{"formula": "Zn4SSe3", "sg": "I-42m", "xc": "PBEsol", "lowest optical phonon at the zone centre (negative if imaginary) [cm⁻¹]": 71.62, "mean electronic relative permittivity": 7.079, "long-wavelength refractive index (mean over directions)": 2.661, "birefringence (extraordinary less ordinary index)": 0.001}